r²SCAN+rVV10 gives K5AuP2 (space group P6_3/mmc) a volume of the unit cell of 505.9 Å³ and a number of atoms in the cell of 16.

PBEsol predicts that RuAgBi2O6 (space group R3) has a conventional cell volume (hexagonal axes, Z = 3) of 414.1 Å³ and a volume per atom of 13.80 Å³.

MACE-MPA-0 (machine-learned potential) gives In3GaP3Sb (space group Amm2) a volume of the conventional unit cell of 436.0 Å³ and a number of formula units Z of 2.

PBEsol predicts that HfZr2 (space group Cmcm) has a volume of the conventional unit cell (12 atoms) of 266.1 Å³.

PBEsol gives Co2Ag3Cu (space group P2/m) a unit cell volume (Z = 1) of 83.34 Å³ and a volume per atom of 13.89 Å³.

r²SCAN+D3(BJ)-ATM predicts that AgRhF4 (space group Cmmm) has a unit cell volume (12 atoms) of 174.6 Å³.

HSE06+D3(BJ) predicts that C3H3N7S3 (space group P-1) has a conventional cell volume of 440.8 Å³ and a number of formula units Z of 2.

PBEsol gives Na2PtSe2 (space group Cmc2_1) a unit-cell volume of 445.8 Å³ and a number of atoms in the cell of 20.